According to G0W0 with the Bethe-Salpeter equation (from r²SCAN), Ge₆Si₆PoS₂₃ [P1] has a calculated optical energy gap from BSE on top of G0W0 of 2.55 eV and a calculated exciton binding energy included in the optical gap of 0.45 eV.
According to G0W0 with the Bethe-Salpeter equation (from r²SCAN), MoScO₄F [Pnma] has a calculated optical energy gap from BSE on top of G0W0 of 4.73 eV, an energy of the lowest-lying direct excitonic state at the G₀W₀+BSE level of 4.73 eV and a calculated exciton binding energy included in the optical gap of 1.91 eV.
At the G0W0 with the Bethe-Salpeter equation (from r²SCAN) level, tetragonal strontium molybdate shows a calculated optical energy gap from BSE on top of G0W0 of 4.41 eV, an energy of the lowest-lying direct excitonic state at the G₀W₀+BSE level of 4.41 eV and a calculated exciton binding energy included in the optical gap of 1.81 eV.
According to G0W0 with the Bethe-Salpeter equation (from r²SCAN), NF₇C [Cm] has a calculated optical energy gap from BSE on top of G0W0 of 8.06 eV, an energy of the lowest-lying direct excitonic state at the G₀W₀+BSE level of 8.06 eV and a calculated exciton binding energy included in the optical gap of 5.26 eV.